| compound | space group | method | calculated band gap with SOC [eV] |
|---|---|---|---|
| Ag7Sb | Fm-3m | DFT (r2SCAN) | 0.00 |
| CoTiTe2 | Cmce | r²SCAN+rVV10 | 0.00 |